Simulation summary

revPBE run on ZrCr3N4 in Cmmm (remark: another spin order may be lower) finished: net magnetic moment = 8.28 μB/formula unit